compound & method & valence band step from ZnS to HgCdTe$_2$ [eV] & conduction band step from ZnS to HgCdTe$_2$ [eV] \\
\hline
P-4m2 HgCdTe2(100) [zincblende (110)] on F-43m ZnS(110) & r2SCAN+rVV10 with HSE06 band edges & 1.26 & -1.71 \\